According to r²SCAN, Pd$_{5}$Sb [C2/m, #12] has a total DOS at the Fermi energy calculated with SOC of 0.48 per eV per atom. At the r²SCAN level, RhIrAl2 [P4/mmm] shows a total DOS at the Fermi energy calculated with SOC of 0.30 per eV per atom and a SOC-corrected cohesive energy of 5.80 eV atom⁻¹.